First-principles data

When Cs2GeI6 [Fm-3m] is calculated with PBEsol, the unit-cell volume (36 atoms) is 1453 Å³.
We ran PBEsol on AuGa2 [Fm-3m] and found that its volume of the unit cell (Z = 4) is 225.4 Å³.
We ran r2SCAN on cesium potassium palladium selenide (CsKPdSe2) [Imm2] and found that its volume of the conventional unit cell is 303.8 Å³ and its number of formula units Z is 2.
When the Eu-Al-Sn compound Eu6Al22Sn [Fm-3m] is calculated with PBE+U, the unit cell volume is 2536 Å³ and the number of atoms in the cell is 116.
We ran LDA on simple cubic elemental tin and found that its conventional cell volume (1 atom) is 26.99 Å³ and its volume per atom is 26.99 Å³.
We ran MS-PBEl on the Ta-Rh-Sn compound TaRhSn [F-43m] and found that its cell volume V is 231.6 Å³ and its number of formula units Z is 4.
When cesium magnesium hafnium fluoride (CsMgHfF7) [Cmcm] is calculated with r2SCAN+rVV10, the conventional cell volume (40 atoms) is 580.8 Å³.
We ran LDA on alpha-germanium and found that its unit cell volume (8 atoms) is 174.8 Å³.
When CeIrB [P212121] is calculated with r2SCAN, the conventional cell volume is 200.6 Å³ and the number of atoms in the cell is 12.
We ran rev-vdW-DF2 on Ga3B3N5As [P3m1] and found that its cell volume (12 atoms) is 121.8 Å³.
When zinc indium gallium oxide (Zn3InGaO6) [R3m] is calculated with PET-OMat-S+D3(BJ) (machine-learned potential), the cell volume V (hexagonal axes) is 398.0 Å³ and the number of formula units Z is 3.
When BiSb (bismuth antimonide) [Fm-3m] is calculated with r2SCAN+rVV10, the conventional cell volume is 252.4 Å³, the number of atoms in the cell is 8 and the volume per atom is 31.55 Å³.
When TlLaOSe [P4/nmm] is calculated with r2SCAN, the cell volume is 197.1 Å³ and the number of formula units Z is 2.
When the Th-Bi compound ThBi [Fm-3m] is calculated with r2SCAN, the unit cell volume (Z = 4) is 273.4 Å³.
We ran PET-MAD-S 1.6 (machine-learned potential) on indium aluminum antimonide (InAlSb2) [P3m1] and found that its volume of the conventional unit cell is 128.5 Å³ and its number of formula units Z is 1.
When Na2CrO4 [Fd-3m] is calculated with r2SCAN+U, the unit cell volume (56 atoms) is 688.2 Å³.